CaCuPtSi$_{2}$ (space group I-4m2), under biaxial strain of -1.2% in the (001) plane | r2SCAN+SOC | DOS within ~0.2 eV of E$_{F}$: 0.436 states/eV per atom | E(ε) − E(0): 2.668 meV atom⁻¹ | mean in-plane stress σ$_{∥}$ (positive = tensile): -2.117 GPa
RhNi$_{7}$ (space group Fm-3m), under biaxial strain of -0.8% in the (001) plane | PBEsol | DOS within ~0.2 eV of E$_{F}$: 1.683 states/eV per atom | spin polarisation of the electronic states near the Fermi level: -61.88 % | maximum local spin moment: 0.764 μB | magnetocrystalline anisotropy energy (positive for an easy axis): -0.008 meV atom⁻¹ | magnetocrystalline anisotropy constant K (K > 0 for an easy axis): -0.123 MJ/m³ | m$_{L}$ (most magnetic element): 0.047 μB
ZnVGe (space group P4/nmm) | optPBE-vdW | DOS within ~0.2 eV of E$_{F}$: 0.575 states/eV per atom
BaSrNi$_{2}$Zn$_{2}$Ge$_{4}$ (space group C222) | r2SCAN+SOC | DOS within ~0.2 eV of E$_{F}$: 0.473 states/eV per atom